Q: What does r2SCAN give for Mg2PtCu3 (R-3m)?
A: The density of states at the Fermi energy is 0.26 per eV per atom.